Calculated properties

Calculations on Cr2TaSe6 in C2/m with r²SCAN+rVV10 yield a spontaneous magnetization of 0.31 T and a Fermi-level spin polarization of 42 %.

Calculations on Ti3PdC in C2/m with r2SCAN meta-GGA yield a volume per atom of 14.1 A^3/atom.

With r²SCAN with HSE06 band edges, we obtain for Ge on Sb's site in AgGeSbO5 in C2/c (remark: further charges may be stable) a (-/0) level relative to the valence band maximum of 1.20 eV and a (-/0) level's depth below the conduction band minimum of 0.91 eV.

Calculations on Rb3EuF7 in Cm with r2SCAN meta-GGA yield an E_above_hull of 19 meV atom⁻¹, an atomisation energy per atom of 4.04 eV atom⁻¹ and a crystal density of 3.89 g/cm³.

With r²SCAN + SOC, we obtain for Li₆WO₆ in R3̄ a magnitude of the valence-band spin splitting of 0.00 meV, a coefficient α of the SOC-induced valence-band spin splitting of 0.00 eV Å, a spin splitting ΔCB of 0.00 meV and a conduction-band spin-splitting coefficient α of 0.00 eV Å.

Calculations on AgTe₂Se₃ in I4/mmm with r²SCAN+rVV10 yield an electric field gradient Vzz at Ag of -3.30 ×10²¹ V/m², an EFG asymmetry (Ag) of 0.00, an electric field gradient Vzz at Te of -32.9 ×10²¹ V/m² and an EFG asymmetry (Te) of 0.00.

Calculations on Bi₂OS₂ in Ibam with r²SCAN+D3(BJ) yield a direction-averaged optical dielectric constant of 10.77 and a mean long-wavelength refractive index of 3.282.

With r²SCAN + SOC, we obtain for AgAlGeTe₄ in I4̄ (remark: The undoped crystal's own electrons and holes change the coefficient by 10 μV/K or more up to 10¹⁸ per cm³ at 600 K and up to 10¹⁹ at 900 K, and the second set's often at heavier doping and lower temperature too. Those values hang on the gap, and on giving electrons and holes the same relaxation time. r2SCAN usually makes a gap too narrow. HSE06 gives these bands a gap of 0.88 eV) an undoped Seebeck coefficient α at 300 K (scattering rate ∝ DOS) of 305 μV K⁻¹, an undoped Seebeck coefficient α at 600 K (scattering rate ∝ DOS) of -32 μV K⁻¹ and an undoped Seebeck coefficient α at 900 K (scattering rate ∝ DOS) of -117 μV K⁻¹.

Calculations on In substituting for Ga in chalcopyrite AgGaSe2 in I-42d (1 in 8) with r2SCAN meta-GGA yield a unit cell dimension a of 6.033 Å, a unit-cell parameter c of 11.11 Å, an avg. dopant–NN distance (4 neighbors) of 2.594 Å and a relative change in mean atomic volume of 1.572 %.

Calculations on Y₄S₃ in C2/m with r2SCAN meta-GGA yield a PDOS(EF) of yttrium 4d orbitals per eV per atom of Y of 0.68 and a PDOS(EF) of sulfur 3p orbitals per eV per atom of S of 0.049.

Calculations on elpasolite Rb₂KHoF₆ in Fm3̄m with r2SCAN meta-GGA yield a Rb 4p electron count per atom (filled states) of 6.0, a normalized first moment of the occupied Rb 4p projected density of states about the VBM of -7.37 eV, a K 3p electron count per atom (filled states) of 6.0, a normalized first moment of the occupied K 3p projected density of states about the VBM of -8.45 eV, a Ho 5d electron count per atom (filled states) of 1.1 and a normalized first moment of the occupied Ho 5d projected density of states about the VBM of -1.23 eV.

Calculations on SrPdSn in P2₁/c with r2SCAN meta-GGA yield a CIE L* of 78, an a* (CIELAB colour) of 1, a CIELAB b* of 10 and a CIELAB chroma C* of 10.

With r2SCAN meta-GGA, we obtain for Bi₂Si₂O₇ in C2/m a ΔE(VB1–VB2) of 0.99 eV.

Calculations on Cs₂K₃AuP₂ in P6₃/mmc with r²SCAN+rVV10 yield a ΔE(VB1–VB2) of 0.04 eV.

With r²SCAN + SOC, we obtain for conduction electrons in norsethite BaMg(CO₃)₂ in R3̄c an absolute Seebeck coefficient S(T = 600 K) at doping level N = 1e+18 cm⁻³ of -616 μV K⁻¹, an absolute Seebeck coefficient S(T = 600 K) at doping level N = 1e+19 cm⁻³ of -419 μV K⁻¹, an absolute Seebeck coefficient S(T = 600 K) at doping level N = 1e+20 cm⁻³ of -232 μV K⁻¹ and an absolute Seebeck coefficient S(T = 600 K) at doping level N = 1e+21 cm⁻³ of -84 μV K⁻¹.

Calculations on the (110) surface plane of Y₅Al₃C₄ in P4/mbm (outermost layer Al, subsurface C and, on the other side, outermost layer Y₂C, subsurface 2 Al) with r2SCAN meta-GGA yield a surface energy averaged over both terminations of 1.41 J/m² and an average of the principal surface stresses (mean of both faces, tension positive) of 1.4 N/m.

Calculations on RaCrS₃ in P6₃/mmc with r2SCAN meta-GGA yield a size of the spin moment per chromium atom with spin-orbit interaction included of 2.24 Bohr magnetons.

With r2SCAN meta-GGA, we obtain for Pd₈Al₂Sb in Imm2 an absorptive part of the interband relative permittivity at 3 eV of 10 and an absorptive part of the interband relative permittivity at 5 eV of 5.7.

With r2SCAN meta-GGA, we obtain for LuPdAs in P6̄2m an absorptance averaged over the solar spectrum in the opaque limit of 56 %, a VLT (10 nm film) of 28 %, a hyperbolic bandwidth of 0.10 eV and an average interband dielectric loss factor ε″ over the 800–2500 nm band of 11.

With r2SCAN meta-GGA, we obtain for germanium at the gallium position in chalcopyrite CuGaTe₂ (10% Ge doping) a unit cell dimension a of 6.045 Å, a unit-cell parameter c of 12.06 Å, an avg. dopant–NN distance (4 neighbors) of 2.759 Å and a relative change in mean atomic volume of 0.813 %.

With r2SCAN meta-GGA, we obtain for AgGa3As2Se2 in P-4m2 an elastic tensor component C11 of 115 GPa, an elastic tensor component C12 of 25.3 GPa, an elastic tensor component C13 of 49.0 GPa, an elastic tensor component C33 of 96.2 GPa, an elastic tensor component C44 of 29.7 GPa and an elastic tensor component C66 of 20.0 GPa.

Calculations on YZn(100)/MoSi₂(001) with r²SCAN+rVV10 yield a work of separation (WoS) of 3.61 J/m², a shortest nearest-neighbor distance across the interface of 2.76 Å and a work function of YZn minus that of MoSi₂ of -1.44 eV.

With r²SCAN+rVV10, we obtain for ZnSnAs₂ in P4̄m2 (at a temperature of 300 K) a κL ∥ a (within one 100 nm grain) of 8.9 W/(m K), an intragranular κ_lat along the b axis (grain size 100 nm) of 8.9 W/(m K) and a phonon thermal conductivity in the c direction inside one 100 nm grain of 6.9 W/(m K).

Calculations on nitrogen at the tellurium position in HgZnTe₂ in P4̄m2 with r²SCAN+rVV10 with HSE06 band edges yield a (-/0) level relative to the valence band maximum of 0.02 eV and a (-/0) level's depth below the conduction band minimum of 0.95 eV.